## C22H32N2NiO10 (P1)
r2SCAN+rVV10 results
volume per atom: 8.3 A^3/atom

## Ba$_{2}$PbTiO$_{6}$ (Fm-3m, #225)
vdW-DF-C09 results
volume per atom: 14.2 A^3/atom

## L12 PtAu3 (Pm-3m)
LDA results
volume per atom: 16.3 A^3/atom

## RbPmMgBr6 (P-31c)
r2SCAN+rVV10 results
volume per atom: 36.1 A^3/atom